Simulation summary

Rh2AuZn3 [P4/mmm] | r2SCAN | Fermi-level DOS including spin-orbit effects 0.25 per eV per atom
zircon-type LuVO4 [I41/amd], -1% uniaxial strain along [110] | SevenNet-0 (machine-learned potential) | elastic strain energy 0.317 meV per atom | longitudinal stress in uniaxial tension (+) or compression (−) -0.770 GPa
KTl2InBr4 [P2/m] | r2SCAN+rVV10+SOC | calculated smallest direct gap 1.908 eV
Sr3Zn2Bi4 [C2/m] | r2SCAN+rVV10 | electric field gradient (EFG) V_zz at zinc nuclei 1.16 ×10²¹ V/m² | η_Q(Zn) 0.33 | Zn NQCC (absolute value) 3.43 MHz | highest Zn NQR frequency 1.01 MHz
C8H40N4O16P4 [P21/c] | r2SCAN+rVV10 | electron effective mass m* 0.98 m_0
Zr8Sn2C3N3 [P-3m1] | r2SCAN | real dielectric function ε_1(633 nm) -3.1 | imaginary part of the dielectric constant at a wavelength of 633 nm 23
Ni6Pt [C2/m] | r2SCAN | ρλ along the worst axis 7.73 ×10⁻¹⁶ Ω m² | spin polarization P of the electric current 41 %
TlIF6 [R-3m] | HSE06 | calculated band gap E_g 4.4 eV
PdAuZn [I4mm] | r2SCAN | electric field gradient (EFG) V_zz at palladium nuclei 1.66 ×10²¹ V/m² | η_Q(Pd) 0.00 | Pd NQCC (absolute value) 26.5 MHz | highest Pd NQR frequency 7.96 MHz | electric field gradient (EFG) V_zz at zinc nuclei 0.51 ×10²¹ V/m² | η_Q(Zn) 0.00
C5H7ClN2O3S [P21/c] | r2SCAN+rVV10 shifted to the HSE06 gap | absorption threshold for vertical transitions at α = 1 μm⁻¹ 5.17 eV | calculated absorption onset relative to the band gap 0.08 eV | absorption threshold for vertical transitions at α = 10 μm⁻¹ 5.47 eV | direct contribution to the absorption coefficient at 589 nm 0.00 per μm | ideal solar cell efficiency for a 0.5 μm thick absorber with direct absorption only 0.0 %
Th2AmO6 [P-3m1] | r2SCAN | total magnetic moment per atom 0.0 μ_B/atom
Pu3Br3Cl4 [I-43d] | r2SCAN+U | plutonium site moment 5.31 Bohr magnetons